DFT results

[SCAN0] Cu₂AgPSe₄ (I-42m, No. 121): cell volume V (16 atoms) = 344.2 Å³
[PBEsol] Bi (Im-3m): cell volume V = 59.89 Å³, number of atoms in the cell = 2, volume per atom = 29.94 Å³
[PBEsol] Cd₂Y₂KCsN₄ (I-42m, No. 121): cell volume V = 461.3 Å³, number of formula units Z = 2
[PET-OMAD-S (machine-learned potential)] GaCuBe₂Se₄ (I-42m, No. 121): cell volume V (Z = 2) = 305.1 Å³
[r2SCAN] BaRbSb (F-43m, No. 216): cell volume V (Z = 4) = 593.5 Å³, volume per atom = 49.46 Å³
[PBEsol] PdAg (I4₁/amd, No. 141): cell volume V = 124.1 Å³, number of formula units Z = 4, volume per atom = 15.52 Å³
[r2SCAN+U+rVV10] VI₂Br (C2/m, No. 12): cell volume V (Z = 4) = 532.5 Å³
[LDA] Ge4SSeTe2 (Pm): cell volume V = 189.8 Å³, number of formula units Z = 1
[r2SCANh] Tc₄Li₃ON₇ (P6₃mc, No. 186): cell volume V (Z = 2) = 285.9 Å³
[PBEsol] Ni₂CoFe (P4/mmm, No. 123): cell volume V (Z = 1) = 42.36 Å³
[r2SCAN] RuCr₂C (R3m, No. 160): cell volume V (hexagonal axes, Z = 3) = 128.6 Å³
[r2SCAN+rVV10] lanthanum (Pm-3n, No. 223): cell volume V (8 atoms) = 281.7 Å³
[r2SCAN] AuAg₂Pd₄ (Immm, No. 71): cell volume V (14 atoms) = 222.6 Å³, volume per atom = 15.90 Å³
[PET-OMAD-S (machine-learned potential)] Bi₂AuPd₅ (I4/mmm, No. 139): cell volume V = 277.3 Å³, number of atoms in the cell = 16, volume per atom = 17.33 Å³
[r2SCAN] layered α-lithium aluminate: cell volume V (hexagonal axes) = 95.88 Å³, number of atoms in the cell = 12, volume per atom = 7.990 Å³
[PBEsol] Sc4TiN5 (I4/m): cell volume V = 213.4 Å³, number of atoms in the cell = 20
[PET-OMAD-S (machine-learned potential)] Pt₃Hf₅Si₈ (Pm, No. 6): cell volume V (Z = 1) = 253.6 Å³
[mBEEF] CuBa₂O₃ (Immm, No. 71): cell volume V = 207.3 Å³, number of atoms in the cell = 12
[GFN1-xTB (tight binding)] NbWS₂Se₂ (P-6m2, No. 187): cell volume V (Z = 1) = 104.2 Å³
[r2SCAN] Sc4Ru7SiAs5 (Amm2): cell volume V = 1056 Å³, number of formula units Z = 4
[PBEsol] Zn₃Si (Pmmm, No. 47): cell volume V (4 atoms) = 57.62 Å³, volume per atom = 14.41 Å³
[r2SCAN+rVV10] Zn₂CuRhBa₄ (P-6m2, No. 187): cell volume V (Z = 1) = 291.4 Å³
[r2SCAN] AgScSe₂ (R3m, No. 160): cell volume V (hexagonal axes, 12 atoms) = 285.4 Å³
[r2SCAN] Cu₂Pt₇Sr₃ (R-3m, No. 166): cell volume V (hexagonal axes) = 672.5 Å³, number of atoms in the cell = 36
[PET-OMat-S (machine-learned potential)] Hf2TaVC4 (Cmmm): cell volume V (16 atoms) = 181.9 Å³, volume per atom = 11.37 Å³
[rigid-ion Morse (force field)] beta-quartz germanium dioxide (P6₂22, No. 180): cell volume V (9 atoms) = 153.8 Å³, volume per atom = 17.09 Å³
[PBE] CsFeVO4 (I-4): cell volume V = 293.6 Å³, number of formula units Z = 2
[r2SCAN] OsCePN (P4/nmm, No. 129): cell volume V (Z = 2) = 125.4 Å³
[PBE] tungsten (Fm-3m, No. 225): cell volume V = 65.80 Å³, number of atoms in the cell = 4, volume per atom = 16.45 Å³
[GAM] strontium peroxide (Cmcm, No. 63): cell volume V = 216.1 Å³, number of formula units Z = 4
[LDA] zircon-type scandium phosphate: cell volume V (Z = 4) = 243.4 Å³
[r2SCAN] Cd3STe2 (P31m): cell volume V = 380.6 Å³, number of formula units Z = 2, volume per atom = 31.71 Å³